Simulation summary

tetragonal La2Zn5Si3 (space group P4mm, #99); DFT (r2SCAN); electronic DOS at the Fermi energy 0.19 per eV per atom
amorphous Ti50Zr36Si14 oxide; r²SCAN+rVV10 (remark: a learned potential made the glass); ρ 4.28 g/cm3
monoclinic Cs2PuI4Br2 (space group C2/m, #12); r²SCAN+rVV10; electron density-of-states effective mass 10 m_0; effective conduction band density of states (300 K) 8e+20 cm^-3; energy difference from the first conduction band to the next with the same spin 0.10 eV; hole effective mass 2.6 m_0; hole density-of-states effective mass 6.7 m_0; valence band effective density of states N_v at 300 K 4.3e+20 cm^-3
triclinic Tl2GaTiCl6 (space group P-1, #2); r²SCAN+U+rVV10; theoretical E_g 1.52 eV
B2 RuHf (space group Pm-3m); DFT (PBEsol); Γ-point frequency of the computational cell's topmost phonon branch 209.0 cm-1; Voigt-Reuss-Hill Poisson ratio ν_VRH 0.289; longitudinal wave velocity of the polycrystalline aggregate 5.032 km s⁻¹; S-wave velocity of the polycrystalline material 2.743 km s⁻¹; Debye temperature derived from elastic moduli 358.2 K
Au2InTe4 (space group I41/amd); r²SCAN+rVV10; ρλ along the worst axis 224 ×10⁻¹⁶ Ω m²
ThBi (space group R-3m); DFT-LDA; theoretical E_g 0.00 eV
tetragonal ordered YPd2Ga0.5Al1.5 (space group P-4m2, #115); DFT (r2SCAN); free-carrier plasma frequency 5.13 eV; RMS Fermi velocity 5.66 ×10⁵ m/s; product of resistivity and mean free path 11.0 ×10⁻¹⁶ Ω m²; smallest intraband plasma frequency 3.86 eV; ω_p,max 5.67 eV; resistivity × MFP along the best axis 8.97 ×10⁻¹⁶ Ω m²
Ru2Si3 (space group Pbcn), (100) surface, ending in Si over 2 Ru, from the bulk band edges; DFT (r2SCAN); E_vac − E_CBM 4.34 eV
orthorhombic SrAuGa4 (space group Cmcm, #63); DFT (r2SCAN); EFG tensor eigenvalue V_zz for Sr 3.44 ×10²¹ V/m²; EFG asymmetry parameter η at the Sr site 0.06; Sr quadrupolar coupling magnitude 25.4 MHz; highest Sr NQR frequency 4.23 MHz
monoclinic Cd2As3I (space group C2/c, #15); DFT (r2SCAN); modulus of rigidity 22 GPa; modulus of elasticity 56 GPa
tetragonal YFeRuSi2 (space group I-4m2, #119); DFT (r2SCAN); mean net atomic charge of Y from Bader analysis 1.73 e; mean net atomic charge of Fe from Bader analysis 0.08 e; mean net atomic charge of Ru from Bader analysis -1.14 e; mean net atomic charge of Si from Bader analysis -0.34 e